formula, symmetry, theory, wavenumber of the lowest-lying optical phonon at the Brillouin zone centre (negative if imaginary) [cm-1], average linear thermal expansion coefficient at 300 K [ppm/K], mode-averaged Grüneisen parameter at T = 300 K, isobaric heat capacity at 300 K [J/(mol K)], S_298.15 [J/(mol K)]
BNO4, I-4, GGA-PBEsol, 303.3, 5.764, 0.779, 75.96, 50.256